Crystal & Space group & Functional & Result \\
\hline
InRbSbTe & P$\bar{1}$, No. 2 & r2SCAN+rVV10 & conventional cell volume 617.1 Å³; number of formula units Z 4 \\
Li$_6$CTe & P$\bar{6}$m2, No. 187 & PET-OMat-S (machine-learned potential) & conventional cell volume 123.9 Å³; number of atoms in the cell 8 \\
Co$_2$Y$_3$Ge$_3$ & Cmcm, No. 63 & r²SCAN & conventional cell volume 611.5 Å³; number of atoms in the cell 32; volume per atom 19.11 Å³ \\
BiNiGd & F$\bar{4}$3m, No. 216 & PBE & conventional cell volume 279.5 Å³; number of atoms in the cell 12 \\
Sr2Zn3Al & Cm & PET-MAD-S 1.6 (machine-learned potential) & conventional cell volume (12 atoms) 285.0 Å³ \\
AuPt$_3$ & Pm$\bar{3}$m, No. 221 & PBEsol & conventional cell volume (4 atoms) 62.30 Å³ \\
TiTaGeSi$_3$ & C2, No. 5 & PBE & conventional cell volume (Z = 2) 178.4 Å³; volume per atom 14.87 Å³ \\
GaSc$_5$S$_4$ & I4/m, No. 87 & r²SCAN & conventional cell volume (Z = 2) 367.6 Å³; volume per atom 18.38 Å³ \\
Ru$_2$Ac$_5$O$_{12}$ & C2/m, No. 12 & r²SCAN & conventional cell volume (Z = 2) 631.2 Å³; volume per atom 16.61 Å³ \\
zirconia (ZrO$_2$) & P4$_2$/nmc, No. 137 & r2SCAN+rVV10 & conventional cell volume (6 atoms) 67.20 Å³; volume per atom 11.20 Å³ \\
K2HfRuO6 & Fm-3m & r2SCAN-L & conventional cell volume 509.9 Å³; number of formula units Z 4 \\
Y$_3$C$_2$ & R$\bar{3}$m, No. 166 & r²SCAN & conventional cell volume (hexagonal axes, 15 atoms) 322.0 Å³; volume per atom 21.47 Å³ \\